First-principles data

We ran PBE on hexagonal lanthanum iron silicide (LaFe₃Si₂) (space group P6/mmm, #191) (remark: not the ground state) and found that its cell volume V is 89.65 Å³ and its number of formula units Z is 1.

We ran r2SCAN+rVV10 on Dy2AuBi4 (space group P-4m2) and found that its cell volume V is 196.3 Å³, its number of formula units Z is 1 and its volume per atom is 28.05 Å³.

When tetragonal potassium niobium oxide (K₃NbO₄) (space group I4/mmm, #139) is calculated with HSE06, the unit cell volume (Z = 2) is 259.4 Å³.

When tetragonal gallium aluminum nitride (GaAlN₂) (space group I-42d, #122) is calculated with PET-OMat-S (machine-learned potential), the conventional cell volume is 179.0 Å³ and the number of formula units Z is 4.